Calculated properties

DFT-r2SCAN gives zinc silicon diarsenide (ZnSiAs2) (space group R3m, rhombohedral) an entropy of lattice vibrations at 50 K of 15.2 J/(mol K), an entropy of lattice vibrations at 100 K of 42.4 J/(mol K), an entropy of lattice vibrations at 200 K of 90.0 J/(mol K), an entropy of lattice vibrations at 298 K of 124.8 J/(mol K), an entropy of lattice vibrations at 600 K of 190.8 J/(mol K) and an entropy of lattice vibrations at 1000 K of 241.2 J/(mol K). Experiment gives ZnSiAs2 (I-42d) a standard entropy of 133.9 J/(mol K). DFT-r2SCAN predicts that HfOsSi (space group Ima2) has an E above hull of 0.0 meV per atom, a cohesive energy per atom of 7.29 eV/atom, a Fermi-level density of states of 0.26 per eV per atom, a γ_bare of 1.80 mJ/(mol K²), a ρ of 14.13 g cm⁻³ and a heat of formation with spin-orbit effects included of -0.903 eV/atom. DFT-r2SCAN predicts that TiTaCrMn (space group F-43m) has an E above hull of 60 meV per atom, a cohesive energy per atom of 4.85 eV/atom, a Fermi-level density of states of 0.90 per eV per atom, a γ_bare of 8.48 mJ/(mol K²), a ρ of 9.79 g cm⁻³ and a heat of formation with spin-orbit effects included of -0.013 eV/atom. r2SCAN+rVV10 predicts that SO2 (space group Aea2) has a heat capacity at 50 K and constant volume of 26.4 J/(mol K), a heat capacity at 100 K and constant volume of 41.4 J/(mol K), a heat capacity at 200 K and constant volume of 50.4 J/(mol K), a heat capacity at 298 K and constant volume of 55.2 J/(mol K), a heat capacity at 600 K and constant volume of 65.4 J/(mol K) and a heat capacity at 1000 K and constant volume of 70.5 J/(mol K). DFT-r2SCAN gives AuSn a reaction volume change ΔV/V_0 (elements → compound) of 2.07 %, a formation energy (E_form) of -37.2 kJ/mol and an E(compound) − E(competing phases) of -12.4 kJ/mol. r2SCAN, quasi-harmonic to first order, at constant pressure, with the electrons' part, if any gives YB12 (space group Fm-3m) a C_p(300 K) from r2SCAN of 170 J/(mol K). r2SCAN+rVV10 predicts that amorphous 68.9SnO2·21.9ZnO·9.3Al2O3 (remark: a learned potential made the glass) has a S_vib at T = 300 K of 2.31 k_B per atom and a zero-point energy of 70.6 meV per atom. DFT-r2SCAN predicts that Rh2Zr2Ge (space group C2/c, monoclinic) has an E above hull of 80 meV per atom, a cohesive energy per atom of 6.10 eV/atom, a Fermi-level density of states of 0.58 per eV per atom, a γ_bare of 6.90 mJ/(mol K²) and a ρ of 8.82 g cm⁻³. DFT-r2SCAN gives NdIr2B2 (space group Fddd) a volume V at T = 300 K of 15.14 A^3/atom, a density ρ at T = 300 K of 12.07 g cm⁻³, a static bulk modulus of 203 GPa, a bulk modulus at 0 K of 200 GPa, a bulk modulus at 300 K of 197 GPa and a heat capacity at constant pressure (T = 300 K) of 105.5 J/(mol K). DFT-r2SCAN predicts that Al8LaCa3 (space group R3m, rhombohedral) has an E above hull of 4 meV per atom, a cohesive energy per atom of 3.65 eV/atom, a Fermi-level density of states of 0.42 per eV per atom, a γ_bare of 11.9 mJ/(mol K²) and a ρ of 3.05 g cm⁻³. DFT-r2SCAN predicts that Y2PdAu (space group P4/mmm) has an E above hull of 47 meV per atom, a cohesive energy per atom of 4.84 eV/atom, a Fermi-level density of states of 0.67 per eV per atom, a γ_bare of 6.36 mJ/(mol K²), a ρ of 8.98 g cm⁻³ and a heat of formation with spin-orbit effects included of -0.908 eV/atom. DFT-r2SCAN gives CeHf7O16 (space group P1) an entropy of lattice vibrations at 50 K of 29 J/(mol K), an entropy of lattice vibrations at 100 K of 115 J/(mol K), an entropy of lattice vibrations at 200 K of 302 J/(mol K), an entropy of lattice vibrations at 298 K of 468 J/(mol K), an entropy of lattice vibrations at 600 K of 828 J/(mol K) and an entropy of lattice vibrations at 1000 K of 1118 J/(mol K). DFT-r2SCAN gives InAuYCa (space group P4mm, tetragonal) an E above hull of 29 meV per atom, a cohesive energy per atom of 3.75 eV/atom, a Fermi-level density of states of 0.53 per eV per atom, a γ_bare of 5.04 mJ/(mol K²), a ρ of 7.18 g cm⁻³ and a heat of formation with spin-orbit effects included of -0.753 eV/atom. DFT-r2SCAN predicts that Cu2HgSnS4 (space group I-42m) has a volume V at T = 300 K of 21.56 A^3/atom, a density ρ at T = 300 K of 5.53 g cm⁻³, a static bulk modulus of 71 GPa, a bulk modulus at 0 K of 70 GPa, a bulk modulus at 300 K of 68 GPa and a heat capacity at constant pressure (T = 300 K) of 186.4 J/(mol K). When it is measured, the density is 5.646 g/cm³ (stannite, 300 K, X-ray). DFT-r2SCAN predicts that Cs2H2P2O7 (space group C2/c, monoclinic) has an entropy of lattice vibrations at 50 K of 55 J/(mol K), an entropy of lattice vibrations at 100 K of 120 J/(mol K), an entropy of lattice vibrations at 200 K of 214 J/(mol K), an entropy of lattice vibrations at 298 K of 286 J/(mol K), an entropy of lattice vibrations at 600 K of 447 J/(mol K) and an entropy of lattice vibrations at 1000 K of 589 J/(mol K). DFT-r2SCAN gives PtIrCo2 (space group R-3m, rhombohedral) an E above hull of 97 meV per atom, a cohesive energy per atom of 5.56 eV/atom, a Fermi-level density of states of 1.01 per eV per atom, a γ_bare of 9.56 mJ/(mol K²), a ρ of 15.96 g cm⁻³ and a heat of formation with spin-orbit effects included of 0.002 eV/atom. r2SCAN+rVV10 predicts that In2IrLaTe (space group P4/mmm, tetragonal) has an E above hull of 95 meV per atom, a cohesive energy per atom of 4.75 eV/atom, a Fermi-level density of states of 0.19 per eV per atom, a γ_bare of 2.25 mJ/(mol K²), a ρ of 7.97 g cm⁻³ and a heat of formation with spin-orbit effects included of -0.817 eV/atom. DFT-r2SCAN predicts that PtPd2LaP (space group P4/nmm, tetragonal) has an E above hull of 0.0 meV per atom, a cohesive energy per atom of 5.31 eV/atom, a Fermi-level density of states of 0.39 per eV per atom, a γ_bare of 4.55 mJ/(mol K²), a ρ of 10.35 g cm⁻³ and a heat of formation with spin-orbit effects included of -1.058 eV/atom. r2SCAN+rVV10 predicts that amorphous Hf0.75Si0.25O0.8N0.8 (remark: a learned potential made the glass) has a S_vib at T = 300 K of 2.26 k_B per atom and a zero-point energy of 77.6 meV per atom. PBEsol, quasi-harmonic to first order, at constant pressure, with the electrons' part, if any predicts that A15 V3Ge (space group Pm-3n) has a constant-pressure heat capacity at 300 K calculated with PBEsol of 96.4 J/(mol K). DFT-r2SCAN gives Au6LaSr2 (space group P6/mmm, hexagonal) an E above hull of 14 meV per atom, a cohesive energy per atom of 3.93 eV/atom, a Fermi-level density of states of 0.47 per eV per atom, a γ_bare of 9.99 mJ/(mol K²), a ρ of 11.05 g cm⁻³ and a heat of formation with spin-orbit effects included of -0.807 eV/atom. DFT-r2SCAN predicts that Cu5Sn4 with zinc occupying 3 out of 15 copper sites has a reaction volume change ΔV/V_0 (elements → compound) of -4.39 %, a formation energy (E_form) of -0.00850 eV/atom and an E(compound) − E(competing phases) of 0.053 eV/atom. DFT-r2SCAN predicts that Pd15P2 (space group R-3) has an E above hull of 3 meV per atom, a cohesive energy per atom of 4.29 eV/atom, a Fermi-level density of states of 0.35 per eV per atom, a γ_bare of 13.8 mJ/(mol K²) and a ρ of 10.83 g cm⁻³. PBEsol+DMFT predicts that VRu5ZrN7 (space group R3m) (on the lattice of VTi5ZrN7) has an electronic specific-heat coefficient γ of 30.00 mJ/(mol K²). DFT-r2SCAN predicts that AgYS2 (space group P3m1, trigonal) has an entropy of lattice vibrations at 50 K of 24.8 J/(mol K), an entropy of lattice vibrations at 100 K of 58.0 J/(mol K), an entropy of lattice vibrations at 200 K of 110.4 J/(mol K), an entropy of lattice vibrations at 298 K of 146.4 J/(mol K), an entropy of lattice vibrations at 600 K of 213.6 J/(mol K) and an entropy of lattice vibrations at 1000 K of 264.0 J/(mol K). r2SCAN, harmonic predicts that ZnIn2SnO6 (space group R3) has a vib. entropy (298 K, r2SCAN) of 204 J/(mol K), a r2SCAN wavenumber of the highest optical mode at Γ excluding the non-analytical term of 635 cm^-1, a largest imaginary phonon frequency (r2SCAN, given as negative, 0 if none) of 0 cm^-1, a lowest zone-center optical phonon frequency from r2SCAN (imaginary modes shown as negative) of 113 cm^-1, a r²SCAN mean phonon frequency of 334 cm^-1 and an E_ZPE (r2SCAN) of 62.1 meV per atom. PBEsol+DMFT predicts that Mo2VSe2Te4 (space group P3m1) (+1% biaxial strain in the (0001) plane) has an electronic specific-heat coefficient γ of 24.723 mJ/(mol K²). DFT-r2SCAN gives Ba2Pt2InSn3 (space group Cm) an E above hull of 9 meV per atom, a cohesive energy per atom of 4.26 eV/atom, a Fermi-level density of states of 0.37 per eV per atom, a γ_bare of 6.96 mJ/(mol K²), a ρ of 8.59 g cm⁻³ and a heat of formation with spin-orbit effects included of -0.795 eV/atom. DFT-r2SCAN gives Ir5RuW2 (space group Amm2, orthorhombic) an E above hull of 0.0 meV per atom, a cohesive energy per atom of 7.60 eV/atom, a Fermi-level density of states of 0.46 per eV per atom, a γ_bare of 8.64 mJ/(mol K²), a ρ of 20.68 g cm⁻³ and a heat of formation with spin-orbit effects included of -0.360 eV/atom. DFT-r2SCAN predicts that Pd4Sm4Si3 (space group C2/c, monoclinic) has a Fermi-level density of states of 0.50 per eV per atom, a γ_bare of 13.1 mJ/(mol K²) and a ρ of 8.36 g cm⁻³. DFT-r2SCAN gives Zn4Ti3Mg (space group Pmmm, orthorhombic) an E above hull of 53 meV per atom, a cohesive energy per atom of 2.89 eV/atom, a Fermi-level density of states of 0.37 per eV per atom, a γ_bare of 7.04 mJ/(mol K²) and a ρ of 5.70 g cm⁻³. r2SCAN, harmonic predicts that ReB (space group P-6m2) has an upper bound of the lowest-frequency phonon gap divided by its lower bound (r²SCAN calculation, 1 without a gap) of 2.20, an E_ZPE (r2SCAN) of 74.2 meV per atom and a vib. entropy (298 K, r2SCAN) of 35.2 J/(mol K).